[r²SCAN] Sr2AgGe (Fm-3m): interband ε_2 at 3 eV = 9.5, interband ε_2 at 5 eV = 3.2
[r²SCAN] La2Ag7Al3 (P2/m, #10): interband ε_2 at 0.5 eV = 90, interband ε_2 at 0.75 eV = 49, interband ε_2 at 1 eV = 30, interband ε_2 at 1.25 eV = 24, interband ε_2 at 1.5 eV = 16, interband ε_2 at 2 eV = 13
[r²SCAN] Ta2Pd6Pt (C2/m, #12): interband ε_2 at 3 eV = 22, interband ε_2 at 5 eV = 8.4
[r²SCAN] NbCo4Ir (F-43m): interband ε_2 at 0.5 eV = 110, interband ε_2 at 0.75 eV = 85, interband ε_2 at 1 eV = 63, interband ε_2 at 1.25 eV = 40, interband ε_2 at 1.5 eV = 37, interband ε_2 at 2 eV = 25
[r²SCAN] NiTi6N3 (P2_1/m, #11): interband ε_2 at 0.5 eV = 61, interband ε_2 at 0.75 eV = 50, interband ε_2 at 1 eV = 41, interband ε_2 at 1.25 eV = 30, interband ε_2 at 1.5 eV = 24, interband ε_2 at 2 eV = 20
[r²SCAN] V5Co (Cmmm): interband ε_2 at 0.5 eV = 94, interband ε_2 at 0.75 eV = 63, interband ε_2 at 1 eV = 46, interband ε_2 at 1.25 eV = 37, interband ε_2 at 1.5 eV = 34, interband ε_2 at 2 eV = 26
[r²SCAN] TmRhSn (P-62m, #189): interband ε_2 at 3 eV = 15, interband ε_2 at 5 eV = 9.5
[r²SCAN] ScGa2Sn (P4/mmm): interband ε_2 at 3 eV = 15, interband ε_2 at 5 eV = 7.9